DFT results

- Ga2BAs3 in P3m1: DFT (LDA) volume of the conventional unit cell (6 atoms) 114.6 Å³
- Tl3AsO4 in P63: r2SCAN+rVV10 cell volume 315.4 Å³, number of atoms in the cell 16